DFT results

At the hybrid DFT (HSE06) level, Zr₂N₂O [I4/mmm, No. 139] shows a unit-cell volume (10 atoms) of 176.1 Å³. At the PET-MAD-S 1.6 (machine-learned potential) level, In4Al4P4Sb3As [R3m] shows a volume of the conventional unit cell (hexagonal axes, 48 atoms) of 1278 Å³. According to AM05, Zr2Ni3Cu3 [R32] has a cell volume (hexagonal axes) of 320.0 Å³ and a number of formula units Z of 3. At the DFT (r2SCAN) level, Ga₂ZnAgLa [I4̄m2, No. 119] shows a volume of the unit cell (Z = 2) of 203.1 Å³ and a volume per atom of 20.31 Å³. According to PET-OMat-S (machine-learned potential), Al₄NiPt₂Co [Amm2, No. 38] has a unit-cell volume (16 atoms) of 214.8 Å³ and a volume per atom of 13.42 Å³. At the DFT (r2SCAN) level, MnCu₄Te₄ [I4̄2m, No. 121] shows a cell volume V (Z = 2) of 421.0 Å³ and a volume per atom of 23.39 Å³. At the DFT (r2SCAN) level, SrLa3Mg2 [P4/mmm] shows a unit cell volume of 218.7 Å³ and a number of atoms in the cell of 6. At the PET-OMat-S (machine-learned potential) level, PtFeLu [Imma, No. 74] shows a conventional cell volume (12 atoms) of 201.3 Å³ and a volume per atom of 16.77 Å³.